Calculated properties

* C18H12N2O4Zn (space group P-1): r2SCAN+rVV10 hole effective mass along the b axis 4.7 mₑ
* tetragonal TlNaF$_2$ (space group P4/nmm, No. 129): r2SCAN+rVV10 hole effective mass in the ab plane 0.76 mₑ
* orthorhombic FeK$_6$Cl$_8$ (space group Immm, No. 71): r2SCAN+U+rVV10 effective hole mass along the crystallographic c axis 46 mₑ
* orthorhombic HgCs$_2$S$_2$ (space group Pbam, No. 55): r2SCAN+rVV10 effective hole mass along the crystallographic c axis 1.8 mₑ, a-axis hole mass m$_h$,a 7.7 mₑ, hole effective mass along the b axis 29 mₑ
* trigonal RhHgAgF$_6$ (space group P-31c, No. 163): r2SCAN hole effective mass in the ab plane 4.0 mₑ, effective hole mass along the crystallographic c axis 3.7 mₑ
* orthorhombic silver gallium sulfide: r2SCAN a-axis hole mass m$_h$,a 0.52 mₑ, effective hole mass along the crystallographic c axis 2.2 mₑ, hole effective mass along the b axis 2.2 mₑ
* orthorhombic CaNiMnO$_9$P$_2$ (space group Pnma, No. 62): r2SCAN+U hole effective mass along the b axis 4.8 mₑ
* monoclinic AgCeF$_5$ (space group C2/c, No. 15): r2SCAN m* of holes at 4° from the normal to (100) 6.9 mₑ, hole mass 4° off the c-axis 18 mₑ
* monoclinic C$_8$H$_{16}$N$_2$O$_2$ (space group P2$_1$/c, No. 14): r2SCAN+rVV10 a-axis hole mass m$_h$,a 2.4 mₑ
* trigonal Rh$_2$Ra$_3$H$_{12}$ (space group P-3m1, No. 164): r2SCAN hole effective mass in the ab plane 20 mₑ, effective hole mass along the crystallographic c axis 4.0 mₑ
* triclinic iron(III) metaphosphate (FeP$_3$O$_9$) (space group P-1, No. 2): r2SCAN+U m$_h$* (12° from c*) 6.3 mₑ, hole effective mass at 4° from [110] 8.5 mₑ, hole effective mass at 11° from [1−10] 34 mₑ
* monoclinic C$_{16}$H$_{19}$BrN$_2$O$_2$ (space group P2$_1$, No. 4): r2SCAN+rVV10 a-axis hole mass m$_h$,a 7.8 mₑ, hole effective mass along the b axis 8.4 mₑ
* ZnGeO3 (space group Pmma): r2SCAN hole effective mass along the b axis 0.67 mₑ, a-axis hole mass m$_h$,a 3.6 mₑ, effective hole mass along the crystallographic c axis 10 mₑ
* orthorhombic PuCuRbS$_3$ (space group Cmcm, No. 63): r2SCAN+rVV10 effective hole mass along the crystallographic c axis 1.0 mₑ, a-axis hole mass m$_h$,a 5.3 mₑ, hole effective mass along the b axis 16 mₑ
* triclinic C$_{16}$H$_{11}$AgF$_2$N$_3$O$_2$P (space group P-1, No. 2): r2SCAN+rVV10 hole mass m$_h$ at 9° off the b-axis 6.4 mₑ, m$_h$* (12° from c*) 17 mₑ, m* of holes at 9° from the normal to (100) 24 mₑ
* UHI2 (space group R3m): r2SCAN+rVV10 hole effective mass in the ab plane 5.8 mₑ
* monoclinic FeCuAg$_2$O$_4$ (space group P2/m, No. 10): r2SCAN+U hole effective mass perpendicular to the bc plane 1.6 mₑ, hole effective mass along the b axis 1.7 mₑ, effective hole mass along the crystallographic c axis 3.2 mₑ
* monoclinic erbium(III) sulfide (Er$_2$S$_3$) (space group P2$_1$/m, No. 11): r2SCAN hole effective mass along [10−1] 0.34 mₑ, hole effective mass along the b axis 1.9 mₑ, hole effective mass at 2° from [101] 2.3 mₑ
* tetragonal Sr$_3$BaCl$_8$ (space group I4/mmm, No. 139): r2SCAN+rVV10 hole effective mass in the ab plane 1.2 mₑ, effective hole mass along the crystallographic c axis 1.2 mₑ
* CaZnP (space group C2/m): r2SCAN hole effective mass at 15° from [10−1] 0.40 mₑ, hole effective mass along the b axis 0.92 mₑ, hole effective mass at 8° from [101] 3.0 mₑ
* C8H14ClN3O4S (space group P21): r2SCAN+rVV10 a-axis hole mass m$_h$,a 2.5 mₑ
* CsRbCd2Sb2 (space group P-3m1): r2SCAN+rVV10 hole effective mass in the ab plane 0.22 mₑ, effective hole mass along the crystallographic c axis 4.0 mₑ
* Mn2TiO4 (space group P4322): r2SCAN+U hole effective mass in the ab plane 2.2 mₑ, effective hole mass along the crystallographic c axis 15 mₑ
* rhombohedral CdCa$_3$Br$_8$ (space group R-3m, No. 166): r2SCAN+rVV10 hole effective mass in the ab plane 4.0 mₑ, effective hole mass along the crystallographic c axis 0.84 mₑ